Calculated properties

Calculations on SrZn2Al6 in No. 123 with DFT (r2SCAN) yield a cell volume V of 166.0 Å³ and a number of formula units Z of 1.
Calculations on Al6WO12 in No. 148 with DFT-PBE yield a cell volume V (hexagonal axes) of 531.5 Å³, a number of formula units Z of 3 and a volume per atom of 9.324 Å³.